Calculated properties

triclinic Rb2SbBrCl6 (#2) / r2SCAN+rVV10 shifted to the HSE06 gap / refractive index at long wavelengths: 1.96 / electronic permittivity: 3.83 / refractive index at 589 nm: 1.62 / birefringence at long wavelengths: 0.526 / birefringence at 589 nm: 0.337 / onset of direct absorption at 1 per μm: 1.65 eV
AgAs2O6 (C2/m) / HSE06 hybrid DFT / sizes of the largest moments within atomic spheres (Ag): 0.56 μB
rhombohedral Np3PtK2O12 (#166) / r2SCAN meta-GGA / nearest neighbours (Pt–O): 1.98 Å / nearest neighbours (Np–O): 1.99 Å / nearest neighbours (K–O): 3.14 Å
non-crystalline 55.5In2O3-26.4Ga2O3-18.2SnO2 (mol%) / r2SCAN+rVV10 (remark: a learned potential made the glass) / harmonic heat capacity (500 K): 0.452 J/(g K) / harmonic heat capacity (600 K): 0.466 J/(g K)